Simulation summary

Calculations on RuSiP3O11 (R-3c) with DFT (r2SCAN) yield an energy above hull of 19 meV/atom, a cohesive energy of 5.48 eV/atom and a density of 3.40 g/cm³. Calculations on monoclinic CuFeCm2O6 (P2_1/c, No. 14) with r²SCAN+U yield an energy above hull of 13 meV/atom, a density of 10.21 g/cm³, a net moment of 3 μB per formula unit and a formation energy with spin-orbit coupling of -2.458 eV/atom. Calculations on monoclinic KZnGaBr4 (P2_1/m, No. 11) with r²SCAN+rVV10 yield an energy above hull of 69 meV/atom, a cohesive energy of 2.79 eV/atom and a density of 3.86 g/cm³. With r²SCAN+rVV10, we obtain for tetragonal C14H18Cl2HgN2 (P-4b2, No. 117) an energy above hull of 165 meV/atom, a cohesive energy of 4.55 eV/atom, a density of 2.13 g/cm³ and a formation energy with spin-orbit coupling of -0.150 eV/atom. Calculations on triclinic UV3O10 (P-1, No. 2) with r²SCAN+U yield an energy above hull of 0.0 meV/atom and a density of 5.37 g/cm³. With r²SCAN+rVV10, we obtain for monoclinic C26H39Cl2N2O4Y (C2, No. 5) an energy above hull of 178 meV/atom, a cohesive energy of 4.61 eV/atom and a density of 1.52 g/cm³. With r²SCAN+U, we obtain for triclinic Na7Fe3O8 (P-1, No. 2) an energy above hull of 1 meV/atom and a density of 3.13 g/cm³. With r²SCAN+rVV10, we obtain for hexagonal LaBr2F (P6_3/mmc, No. 194) an energy above hull of 3 meV/atom, a cohesive energy of 5.08 eV/atom and a density of 4.94 g/cm³. Calculations on trigonal CsAgAl2Br8 (P-3, No. 147) with r²SCAN+rVV10 yield an energy above hull of 0.0 meV/atom, a cohesive energy of 3.26 eV/atom and a density of 4.11 g/cm³. Calculations on scheelite-type rubidium pertechnetate with DFT (r2SCAN) yield an energy above hull of 0.0 meV/atom, a cohesive energy of 4.91 eV/atom and a density of 3.67 g/cm³. With DFT (r2SCAN), we obtain for Ca2SnO2S2 (C2/m) an energy above hull of 64 meV/atom, a cohesive energy of 4.86 eV/atom, a density of 3.86 g/cm³ and a formation energy with spin-orbit coupling of -2.141 eV/atom. Calculations on monoclinic Na3Sr2RuO6 (C2/m, No. 12) with DFT (r2SCAN) yield an energy above hull of 37 meV/atom, a cohesive energy of 4.54 eV/atom and a density of 4.36 g/cm³. Calculations on CdMn2TiO6 (R3) with r²SCAN+U yield an energy above hull of 28 meV/atom and a density of 5.52 g/cm³. Calculations on Tl2AcPuS4 (P2/m) with r²SCAN+rVV10 yield an energy above hull of 37 meV/atom, a cohesive energy of 4.67 eV/atom, a density of 7.24 g/cm³ and a formation energy with spin-orbit coupling of -1.554 eV/atom. Calculations on β-CsBiS2 with r²SCAN+rVV10 yield an energy above hull of 30 meV/atom, a cohesive energy of 3.27 eV/atom, a density of 5.07 g/cm³ and a formation energy with spin-orbit coupling of -0.839 eV/atom. With r²SCAN+U+rVV10, we obtain for Cr3SeI7 (P3m1) an energy above hull of 28 meV/atom, a density of 5.38 g/cm³ and a formation energy with spin-orbit coupling of -0.547 eV/atom.